crystal  symmetry  method  remark  result
TaTiV2O8  Cm  DFT-PBE  another spin order may be lower  magnetic moment 3.0 μB/formula unit
Cr2CoGe  F-43m  LDA (VWN)  doubtful  total magnetic moment per formula unit 1.06 μB